{"formula": "La₆As₂PS₃", "sg": "C2/m", "xc": "r2SCAN+rVV10", "C11 [GPa]": 176, "C12 [GPa]": 28.3, "C13 [GPa]": 31.8, "C22 [GPa]": 140, "C23 [GPa]": 74.3, "C33 [GPa]": 132}
{"formula": "Zr₃NbAl₁₂", "sg": "P4mm", "xc": "r²SCAN", "C11 [GPa]": 227, "C12 [GPa]": 74.0, "C13 [GPa]": 53.4, "C33 [GPa]": 224, "C44 [GPa]": 94.0, "C66 [GPa]": 112}
{"formula": "K2NaTlO3", "sg": "P21/c", "xc": "r²SCAN", "C46 [GPa]": -3.4}
{"formula": "C₈H₆N₆O₅", "sg": "P1̄", "xc": "r2SCAN+rVV10", "C44 [GPa]": 8.5, "C55 [GPa]": 6.2, "C66 [GPa]": 3.4, "C14 [GPa]": -0.4, "C15 [GPa]": -0.6, "C16 [GPa]": 0.0}
{"formula": "Ta2NbC2", "sg": "C2/c", "xc": "r²SCAN", "C46 [GPa]": 27.4}
{"formula": "Mn₄GaSiC₂", "sg": "P6̄m2", "xc": "r²SCAN", "C11 [GPa]": 284, "C12 [GPa]": 128, "C13 [GPa]": 111, "C33 [GPa]": 320, "C44 [GPa]": 85.5}
{"formula": "C₁₈H₂₄CdN₁₀O₆", "sg": "P1̄", "xc": "r2SCAN+rVV10", "C45 [GPa]": 0.2, "C46 [GPa]": -1.4, "C56 [GPa]": 1.6}
{"formula": "silver selenite", "sg": "P2₁/c", "xc": "r²SCAN", "C11 [GPa]": 65.4, "C12 [GPa]": 42.1, "C13 [GPa]": 36.9, "C22 [GPa]": 58.6, "C23 [GPa]": 43.1, "C33 [GPa]": 48.3}
{"formula": "MgZn₂Te₃", "sg": "Cc", "xc": "r2SCAN+rVV10", "C46 [GPa]": -6.9}
{"formula": "MgRh₂Ir", "sg": "Imm2", "xc": "r²SCAN", "C44 [GPa]": 95.9, "C55 [GPa]": 101, "C66 [GPa]": 81.5}
{"formula": "HfNbCuSi2", "sg": "C2/m", "xc": "r²SCAN", "C11 [GPa]": 317, "C12 [GPa]": 117, "C13 [GPa]": 89.0, "C22 [GPa]": 297, "C23 [GPa]": 134, "C33 [GPa]": 328}
{"formula": "wurtzite-derived magnesium germanium nitride", "xc": "r²SCAN", "C11 [GPa]": 285, "C12 [GPa]": 128, "C13 [GPa]": 78.0, "C22 [GPa]": 277, "C23 [GPa]": 101, "C33 [GPa]": 290}
{"formula": "SrCoF₅", "sg": "C2/c", "xc": "r2SCAN+U", "C44 [GPa]": 31.5, "C55 [GPa]": 42.2, "C66 [GPa]": 13.7, "C15 [GPa]": 38.2, "C25 [GPa]": -20.1, "C35 [GPa]": -25.9}
{"formula": "InSiP₃", "sg": "Pnma", "xc": "r²SCAN", "C44 [GPa]": 44.8, "C55 [GPa]": 46.7, "C66 [GPa]": 45.1}
{"formula": "Ag₂CuP₄O₁₂", "sg": "C2/c", "xc": "r²SCAN", "C44 [GPa]": 10.1, "C55 [GPa]": 24.8, "C66 [GPa]": 19.5, "C15 [GPa]": 3.6, "C25 [GPa]": 5.6, "C35 [GPa]": -0.8}
{"formula": "C18H12CuIN6S2", "sg": "P-1", "xc": "r2SCAN+rVV10", "C11 [GPa]": 15.3, "C12 [GPa]": 9.2, "C13 [GPa]": 11.2, "C22 [GPa]": 25.7, "C23 [GPa]": 15.6, "C33 [GPa]": 24.1}